Computed values

Calculations on AlGa2Ir2NiZr3 [#38] with DFT-r2SCAN yield an absorption of a small sphere in water (400 to 700 nm) of 12 μm²/μm³ and an absorption of a small sphere in water (700 to 1350 nm) of 4.2 μm²/μm³.